LuRu2Ga2B (space group P4/mmm); SevenNet-l3i5 (machine-learned potential) (remark: without LO-TO splitting); highest-frequency Γ mode without LO–TO splitting 410 1/cm
Al3Ga5TeSe7 (space group P3m1, #156), -2.25% biaxial strain in the (0001) plane; r2SCAN+D3(BJ); cell parameter a 3.707 Å; cell parameter along the c axis 33.03 Å; crystallographic density D_x 4.691 g/cc; mean nearest-neighbour distance 2.444 Å; smallest first-neighbour distance of selenium 2.430 Å; longest center-to-vertex distance in the Se coordination polyhedron 2.442 Å
sinoite (Si2N2O), missing silicon atom; PBE0 (remark: the host may rearrange around v_Si(-2); v_Si can rearrange into a lower defect); transition level (0/2-) above E_v 3.05 eV
CaHfF6 (space group Fm-3m); r2SCAN+rVV10; net spin moment 0.00 μB per atom
tetragonal MoB, +1.6% biaxial strain in the (100) plane; DFT-r2SCAN; frequency of the lowest Γ-point optical mode (negative values denote imaginary frequencies) 153.1 1/cm
Sr4P2ClBr (space group P2/m); DFT-r2SCAN; frequency of the lowest Γ-point optical mode (negative values denote imaginary frequencies) 64.78 1/cm; mean electronic dielectric constant ε_∞ 4.791; polarization-averaged long-wavelength refractive index 2.189
NaBS2O8 (space group P2/c, #13), conduction-band electrons; r2SCAN + SOC; thermopower S with 1e+18 carriers/cm³ at 300 K -426 uV/K; thermopower S with 1e+19 carriers/cm³ at 300 K -233 uV/K; thermopower S with 1e+20 carriers/cm³ at 300 K -79 uV/K
CoNb3 (space group Pm-3n, #223); r2SCAN-L; D(E) averaged from about 0.4 eV below to about 0.4 eV above E_F 1.018 states/eV per atom
stannite SnMnCu2Se4 (space group I-42m, #121), tin-119 Mössbauer spectra; DFT-r2SCAN; isomer shift at Sn nuclei (CaSnO3 or SnO2 standard) 1.92 mm/s; Sn Mössbauer ΔE_Q -0.01 mm/s; EFG V_zz (Sn) 0.08 ×10²¹ V/m²; EFG asymmetry parameter η at the Sn site 0.29
Sn2IrLa (space group Cmcm, #63); DFT-r2SCAN; ħω_p (intraband, unscreened) 3.64 eV; smallest principal value of unscreened ħω_p 3.52 eV; lowest volume plasmon energy E_p 14.12 eV; total solar absorptance of an opaque surface 49 %; daylight transmittance of a 10 nm film 27 %; hyperbolic window width 0.00 eV
Sn6Nb6Y (space group P6/mmm, #191); DFT-r2SCAN; incompressibility 125 GPa
Cr2PtRb2Se4 (space group Fmmm, #69); r2SCAN+rVV10; mean atomic volume 26.7 A^3/atom